DFT results

Task: estimate the r²SCAN result for the Ni-Pt compound NiPt (P-1, no. 2).
Answer: unit cell volume (12 atoms) 159.0 Å³ and volume per atom 13.25 Å³

Q: What does r2SCAN+rVV10 give for the osmium arsenide OsAs4 (P21/c, no. 14)?
A: The unit cell volume is 187.1 Å³, the number of formula units Z is 2 and the volume per atom is 18.71 Å³.